C₁₂H₁₀Br₂ZnN₂O₄ in #2, keeping the C₁₂H₁₀Cl₂ZnN₂O₄ lattice
functional: rVV10
effective mass of electrons: 2.81 m_e

KAgP2O6 in P21/c
functional: DFT (r2SCAN)
effective mass of electrons: 0.56 m_e

Mg1 Mn6 O24 P6 in #1
functional: r2SCAN+U
effective mass of electrons: 9.50 m_e

Al1 Na1 Se2 in #15
functional: DFT (r2SCAN)
effective mass of electrons: 0.25 m_e

Cl4 P3 Sb1 Zn4 in #8
functional: GAM
effective mass of electrons: 0.32 m_e

In1 N2 Sc1 in #166
functional: revTPSS
effective mass of electrons: 0.67 m_e

Co1 O2 in #12
functional: r2SCAN+U+rVV10
effective mass of electrons: 4.30 m_e

In1 La5 S8 in #82
functional: DFT (r2SCAN)
effective mass of electrons: 1.00 m_e

Bi4S3Te3 in Cm, -1.5% biaxial strain in the (0001) plane
functional: r2SCAN+D3(BJ)
effective mass of electrons: 0.24 m_e

Li1 Po2 Y1 in #166
functional: hybrid DFT (HSE06)
effective mass of electrons: 0.37 m_e

S8 Tl4 Tm1 Y3 in #166
functional: r2SCAN+rVV10
effective mass of electrons: 0.90 m_e

C1 F2 O3 Ra1 Zn1 in #176
functional: DFT (r2SCAN)
effective mass of electrons: 0.50 m_e